DFT results

InAsF6 (R-3m, rhombohedral); r²SCAN; total spin moment 0.00 μB per formula unit
Ni2CoSn (Fm-3m, cubic); rSCAN (remark: another spin order may be lower); total magnetic moment 1.93 μB per formula unit
Hf2CN (P4/mmm, tetragonal); r²SCAN; magnetic moment 0.00 μB/formula unit
NaIrSn4 (I4/mcm, tetragonal); r²SCAN; magnetic moment per formula unit 0.00 μB
K5VO5 (C2/c, monoclinic); r²SCAN; total magnetic moment 0.00 μB per formula unit
MgBe13Te14 (P3); r²SCAN; net magnetic moment 0.00 μB/formula unit
Mn2VSe3 (P6_3/mcm, hexagonal); r²SCAN; magnetic moment 0.00 μB per formula unit
Y6Bi17HfO36 (P1, triclinic); r²SCAN (remark: the magnetic order is undecided); magnetic moment 1.00 μB/formula unit
K3Pa2NpN6 (C2/m, monoclinic); r²SCAN; total spin moment 0.00 μB/formula unit
Zr3FeGa3 (C2/m); r²SCAN; M_tot per f.u. 0.00 Bohr magnetons
W2NbVTe8 (Imm2, orthorhombic); r²SCAN (remark: another spin order may be lower); total magnetic moment per formula unit 1.96 μB
Ce2FeAl6 (Fm-3m, cubic); r²SCAN; magnetic moment 0.38 μB/formula unit
FeOsO4 (Cmmm, orthorhombic); r²SCAN; total spin moment per formula unit 2.41 μB
Cu2NiTe3 (P-6m2, hexagonal); PBE; total magnetic moment 0.23 μB/formula unit
Fe5Ge2 (C2/m, monoclinic); r²SCAN; magnetic moment 13.09 μB per formula unit
Ga2(CN2)3 (R-3c, rhombohedral); HSE06; M_tot per f.u. 0.00 Bohr magnetons